{"formula": "Ti4N5", "sg": "#87", "case": "compare: mixture", "xc": "LDA", "V0 (LDA) [Å³ per atom]": 9.74, "formation energy in the local density approximation [eV per atom]": -1.864}